formula & symmetry & case & functional & result \\
\hline
MoO5P & P4/n & calculated at 300 K & r²SCAN+U+rVV10 & median phonon mean free path for heat conduction 43 nm; median group speed of heat-conducting phonon modes 3.3 km s⁻¹; median lifetime of heat-carrying phonons 13 ps \\
BaS4W & I4_1/acd & - & r²SCAN+rVV10 & E_f -1.26 eV per atom \\
Ge2O7Tl6 & P-3 & - & DFT-HSE06 & assured HSE06 conduction-band complexity factor 1.1; assured DOS mass md* for electrons from HSE06 0.44 m_0; smallest vertical energy difference, up to 5 eV, between the electron band and the next band near the conduction band edge in HSE06 0.33 eV; larger of the average electron and hole effective masses in HSE06 1.14 m_0 \\
Ba3CeMgS6 & R-3c & - & r²SCAN+rVV10 & E_f -2.26 eV per atom \\
Cl2Mn4O7SiTe & P2_1/m & - & r²SCAN+U+rVV10 & hull distance 0.0 meV/atom; crystallographic density Dx 4.22 g/cm³; formation energy with SOC -2.039 eV per atom \\
AlO4Ru & P2_1/c & - & GW (G0W0@r²SCAN) & quasiparticle renormalization factor Z at the VBM 0.67; renormalisation factor Z at the conduction-band minimum 0.68 \\
AgGaS4Zn2 & I-42m & free holes & r²SCAN + spin-orbit coupling & maximum PF/τ at room temperature 21 ×10¹⁰ W/(m K² s); maximum PF/τ at 600 K 46 ×10¹⁰ W/(m K² s); maximum PF/τ at 900 K 59 ×10¹⁰ W/(m K² s) \\
IrPtTiZn & I-4m2 & - & DFT-r2SCAN & elastic tensor component C11 309 GPa; elastic tensor component C12 189 GPa; elastic tensor component C13 190 GPa; elastic tensor component C33 312 GPa; elastic tensor component C44 117 GPa; elastic tensor component C66 161 GPa \\